{"formula": "TiPtCuAl", "sg": "F-43m", "xc": "EAM (force field)", "remark": "without LO-TO splitting", "highest-frequency Γ mode without LO–TO splitting [cm-1]": 235}
{"formula": "ZnMn3F8", "sg": "C222", "xc": "r²SCAN+U", "remark": "without LO-TO splitting", "highest-frequency Γ mode without LO–TO splitting [cm-1]": 461}